DFT results

AgMgF3 [Pnma] by r²SCAN+rVV10 → net moment 0.00 μB/formula unit
KLiBeTe2 [I-4m2] by r²SCAN+rVV10 → net magnetic moment per f.u. 0.00 μB
FeB4 [Pnnm] by DFT (r2SCAN) (remark: the magnetic order is undecided) → magnetic moment 0.18 μB per formula unit
BaMnAgP [P4/nmm] by DFT (r2SCAN) → magnetic moment per formula unit 0.00 μB